First-principles data

r²SCAN gives monoclinic ordered Ga0.25Al0.75P0.25As0.75 in Cm a mean distance d_avg of the 4 nearest atoms from the As site of 2.450 angstrom.

r²SCAN gives monoclinic ordered In0.5Ga1.5Al2NAs3 in Cm a mean distance d_avg of the 4 nearest atoms from the As site of 2.468 angstrom.